First-principles data

bradleyite (Na3MgCO7P) | r2SCAN | vibrational entropy at 50 K 14 J/(mol K) | vibrational entropy at 100 K 62 J/(mol K) | vibrational entropy at 200 K 162 J/(mol K) | vibrational entropy at 298 K 243 J/(mol K) | vibrational entropy at 600 K 421 J/(mol K) | vibrational entropy at 1000 K 572 J/(mol K)
β-MnB4O7 | r2SCAN+U | vibrational entropy at 50 K 2 J/(mol K) | vibrational entropy at 100 K 16 J/(mol K) | vibrational entropy at 200 K 59 J/(mol K) | vibrational entropy at 298 K 108 J/(mol K) | vibrational entropy at 600 K 247 J/(mol K) | vibrational entropy at 1000 K 379 J/(mol K)
LaNiSn (space group Pnma) | r2SCAN | vibrational entropy at 50 K 18.0 J/(mol K) | vibrational entropy at 100 K 50.7 J/(mol K) | vibrational entropy at 200 K 96.3 J/(mol K) | vibrational entropy at 298 K 125.1 J/(mol K) | vibrational entropy at 600 K 176.4 J/(mol K) | vibrational entropy at 1000 K 214.5 J/(mol K)
TlIn3S5 (space group C2/m) | r2SCAN | vibrational entropy at 50 K 63.0 J/(mol K) | vibrational entropy at 100 K 137.7 J/(mol K) | vibrational entropy at 200 K 254.7 J/(mol K) | vibrational entropy at 298 K 335.7 J/(mol K) | vibrational entropy at 600 K 486.9 J/(mol K) | vibrational entropy at 1000 K 600.3 J/(mol K)
Er5Sb3 (space group P6_3/mcm, #193) | r2SCAN+rVV10 | vibrational entropy at 50 K 52.8 J/(mol K) | vibrational entropy at 100 K 145.6 J/(mol K) | vibrational entropy at 200 K 268.8 J/(mol K) | vibrational entropy at 298 K 345.6 J/(mol K) | vibrational entropy at 600 K 483.2 J/(mol K) | vibrational entropy at 1000 K 584.8 J/(mol K)
Bi2Sr2O2S3 (space group C2/m, #12) | r2SCAN | vibrational entropy at 50 K 42.3 J/(mol K) | vibrational entropy at 100 K 115.2 J/(mol K) | vibrational entropy at 200 K 227.7 J/(mol K) | vibrational entropy at 298 K 306.0 J/(mol K) | vibrational entropy at 600 K 454.5 J/(mol K) | vibrational entropy at 1000 K 567.9 J/(mol K)
Sc2Gd2BaO7 (space group P4_2/mnm, #136) | r2SCAN | vibrational entropy at 50 K 20 J/(mol K) | vibrational entropy at 100 K 72 J/(mol K) | vibrational entropy at 200 K 182 J/(mol K) | vibrational entropy at 298 K 272 J/(mol K) | vibrational entropy at 600 K 460 J/(mol K) | vibrational entropy at 1000 K 607 J/(mol K)
rock-salt ScN (space group Fm-3m, #225) | r2SCAN | vibrational entropy at 50 K 0.4 J/(mol K) | vibrational entropy at 100 K 3.8 J/(mol K) | vibrational entropy at 200 K 17.0 J/(mol K) | vibrational entropy at 298 K 30.2 J/(mol K) | vibrational entropy at 600 K 60.0 J/(mol K) | vibrational entropy at 1000 K 84.2 J/(mol K) [experiment: standard entropy = 29.7 J/(mol K) (cubic, 298 K)]
InMnBiO6 (space group P-31c, #163) | r2SCAN+U | vibrational entropy at 50 K 10.8 J/(mol K) | vibrational entropy at 100 K 40.5 J/(mol K) | vibrational entropy at 200 K 106.2 J/(mol K) | vibrational entropy at 298 K 166.5 J/(mol K) | vibrational entropy at 600 K 299.7 J/(mol K) | vibrational entropy at 1000 K 409.5 J/(mol K)
Ni4YAs2 (space group P4_2/mnm, #136) | r2SCAN | vibrational entropy at 50 K 14.7 J/(mol K) | vibrational entropy at 100 K 65.1 J/(mol K) | vibrational entropy at 200 K 156.8 J/(mol K) | vibrational entropy at 298 K 219.8 J/(mol K) | vibrational entropy at 600 K 337.4 J/(mol K) | vibrational entropy at 1000 K 425.6 J/(mol K)
BaFe(BO3)2 (space group P-1) | r2SCAN+U | vibrational entropy at 50 K 17 J/(mol K) | vibrational entropy at 100 K 53 J/(mol K) | vibrational entropy at 200 K 123 J/(mol K) | vibrational entropy at 298 K 183 J/(mol K) | vibrational entropy at 600 K 317 J/(mol K) | vibrational entropy at 1000 K 433 J/(mol K)
BaNi2Sn2O7 (space group I4/mmm) | r2SCAN+U | vibrational entropy at 50 K 13 J/(mol K) | vibrational entropy at 100 K 60 J/(mol K) | vibrational entropy at 200 K 163 J/(mol K) | vibrational entropy at 298 K 251 J/(mol K) | vibrational entropy at 600 K 436 J/(mol K) | vibrational entropy at 1000 K 583 J/(mol K)
BaHfGe2O7 (space group C2) | r2SCAN | vibrational entropy at 50 K 20 J/(mol K) | vibrational entropy at 100 K 64 J/(mol K) | vibrational entropy at 200 K 155 J/(mol K) | vibrational entropy at 298 K 231 J/(mol K) | vibrational entropy at 600 K 393 J/(mol K) | vibrational entropy at 1000 K 526 J/(mol K)
BiCoIrO6 (space group P42nm) | r2SCAN+U | vibrational entropy at 50 K 11.7 J/(mol K) | vibrational entropy at 100 K 44.1 J/(mol K) | vibrational entropy at 200 K 115.2 J/(mol K) | vibrational entropy at 298 K 177.3 J/(mol K) | vibrational entropy at 600 K 313.2 J/(mol K) | vibrational entropy at 1000 K 423.0 J/(mol K)
InSrF5 (space group C2/c, #15) | r2SCAN | vibrational entropy at 50 K 25.2 J/(mol K) | vibrational entropy at 100 K 72.1 J/(mol K) | vibrational entropy at 200 K 151.9 J/(mol K) | vibrational entropy at 298 K 210.0 J/(mol K) | vibrational entropy at 600 K 323.4 J/(mol K) | vibrational entropy at 1000 K 410.2 J/(mol K)
SiSeS (space group Cmmm, #65) | r2SCAN+rVV10 | vibrational entropy at 50 K 12.0 J/(mol K) | vibrational entropy at 100 K 30.6 J/(mol K) | vibrational entropy at 200 K 61.5 J/(mol K) | vibrational entropy at 298 K 85.2 J/(mol K) | vibrational entropy at 600 K 132.9 J/(mol K) | vibrational entropy at 1000 K 169.8 J/(mol K)